monoclinic Al2Ge2O7 (C2/c, #15) / r2SCAN, from the elastic constants / polycrystalline longitudinal sound velocity: 7.17 km/s / polycrystalline transverse sound velocity: 4.06 km/s / θD from the elastic constants Cij: 591 K